According to r2SCAN, rhombohedral VAg3SSe3 (R3m) has a unit cell volume (hexagonal axes, Z = 3) of 684.2 Å³ and a volume per atom of 28.51 Å³.
According to vdW-DF2, fcc Ca (Fm-3m) has a unit cell volume (4 atoms) of 165.0 Å³.